Calculated properties

formula & symmetry & case & functional & remark & result \\
\hline
orthorhombic Ni$_{2}$Fe & Immm, #71 & - & r²SCAN & - & log-log slope of magnetic moment versus volume 0.55; bulk modulus 202 GPa \\
rhombohedral Tl$_{2}$Ni$_{3}$Se$_{2}$ & R-3m, #166 & - & MS-PBEl & - & reflectance (589 nm) 43.18 %; refractive index n (λ = 589 nm) 3.128; 589 nm extinction coefficient 2.232; refractive index n (λ = 193 nm) 1.419; 193 nm extinction coefficient 2.232 \\
cubic silicon diphosphide & - & p-type conduction & r2SCAN + spin-orbit coupling & The undoped crystal's own electrons and holes change the coefficient by 10 μV/K or more up to 10²¹ per cm³ at 300 K, up to 10²¹ at 600 K and up to 10²¹ at 900 K, and the second set's often at heavier doping and lower temperature too. Those values hang on the overlap, and on giving electrons and holes the same relaxation time. r2SCAN can close a real gap. HSE06 gives these bands no gap & (PF/τ)_max (300 K) 1.1 ×10¹⁰ W/(m K² s); (PF/τ)_max (600 K) 3.8 ×10¹⁰ W/(m K² s); (PF/τ)_max (900 K) 7.5 ×10¹⁰ W/(m K² s) \\
monoclinic C2S & C2/c, #15 & - & r²SCAN & - & hole effective mass along the c axis 2.1 m0; effective hole mass parallel to b 15 m0; effective mass of holes normal to the (100) plane 20 m0 \\
SrVMnP2 & I-4m2 & - & HSE & - & calculated band gap in one spin channel 1.17 eV \\
cubic PrNaTe$_{2}$ & Fd-3m, #227 & v$_{Pr}$ defect & r2SCAN+rVV10 with HSE06 band edges & further charges may be stable & number of unpaired non-4f electrons (q = +3) 0.00; number of unpaired non-4f electrons (q = +2) 1; number of unpaired non-4f electrons (q = +1) 0.00; number of unpaired non-4f electrons (q = -2) 1; number of unpaired non-4f electrons (q = -3) 0.00 \\
monoclinic ordered In$_{0.875}$Al$_{0.125}$N & Cm, #8 & at 8 GPa & r²SCAN & - & length of lattice vector a 23.01 Å; unit-cell edge length b 3.427 Å; c 5.966 Å; crystal density 6.890 g/cm³; average nearest-neighbor distance 2.055 Å; ⟨d$_{NN}$⟩ (In site, 4-fold coordination) 2.124 Å \\
tetragonal GaZn$_{2}$PN$_{4}$ & I-4, #82 & Li$_{Zn}$ defect, site 2c at 0 0.5 0.25 & r2SCAN with HSE06 band edges & further charges may be stable & (1-/0) thermodynamic transition level above the valence band edge 0.54 eV; (1-/0) thermodynamic transition level below the conduction band edge 3.34 eV \\
OsAs$_{2}$(010) grown on Si$_{3}$Ge(112) [diamond structure (110)], fit 2 & - & - & r2SCAN+rVV10 with HSE06 band edges & - & VBO (OsAs$_{2}$ − Si$_{3}$Ge) -0.849 eV; CBO (OsAs$_{2}$ − Si$_{3}$Ge) -0.420 eV \\
Y3BiTe2 & Immm & - & r2SCAN+rVV10 & - & bulk modulus K 65 GPa \\
orthorhombic ScCuSrS$_{3}$ & Cmcm, #63 & - & r2SCAN + spin-orbit coupling & The undoped crystal's own electrons and holes change the coefficient by 10 μV/K or more up to 10¹⁸ per cm³ at 900 K, and the second set's often at heavier doping and lower temperature too. Those values hang on the gap, and on giving electrons and holes the same relaxation time. r2SCAN usually makes a gap too narrow & intrinsic σ/τ at 600 K 6.5e-05 ×10¹⁸ per Ω m s; intrinsic σ/τ at 900 K 0.0052 ×10¹⁸ per Ω m s \\
hexagonal ordered ScTe$_{0.5}$S$_{0.5}$ & P6$_{3}$/mmc, #194 & -2.4% biaxial strain in the (0001) plane & MACE-MPA-0 (machine-learned potential) & - & strain energy per atom 11.16 meV atom⁻¹; direction-averaged in-plane stress σ$_{ip}$ (positive for tension) -3.696 GPa \\